Within BEEF-vdW, TaPt6Pb (Amm2) (remark: doubtful: it includes the strain energy of another functional's geometry) is found to have an energy relative to the P4/mmm ordering of 18.95 meV/atom.